First-principles data

compound & space group & method & result \\
\hline
monoclinic InIr$_{2}$Ca$_{2}$Ge$_{3}$ & Cm & r²SCAN & imaginary part of the interband dielectric function at 0.5 eV 55; imaginary part of the interband dielectric function at 0.75 eV 34; imaginary part of the interband dielectric function at 1 eV 28; imaginary part of the interband dielectric function at 1.25 eV 22; imaginary part of the interband dielectric function at 1.5 eV 18; imaginary part of the interband dielectric function at 2 eV 14 \\
rhombohedral AlMg$_{3}$La$_{4}$ & R$\bar{3}$m & r²SCAN & imaginary part of the interband dielectric function at 0.5 eV 35; imaginary part of the interband dielectric function at 0.75 eV 24; imaginary part of the interband dielectric function at 1 eV 35; imaginary part of the interband dielectric function at 1.25 eV 35; imaginary part of the interband dielectric function at 1.5 eV 29; imaginary part of the interband dielectric function at 2 eV 21 \\
monoclinic Rh$_{3}$Tb$_{2}$Si$_{5}$ & C2/c & r²SCAN & imaginary part of the interband dielectric function at 0.5 eV 57; imaginary part of the interband dielectric function at 0.75 eV 36; imaginary part of the interband dielectric function at 1 eV 29; imaginary part of the interband dielectric function at 1.25 eV 26; imaginary part of the interband dielectric function at 1.5 eV 19; imaginary part of the interband dielectric function at 2 eV 15 \\
monoclinic Pt$_{2}$BaSi$_{2}$ & C2/m & r²SCAN & imaginary part of the interband dielectric function at 3 eV 8.7; imaginary part of the interband dielectric function at 5 eV 6.5 \\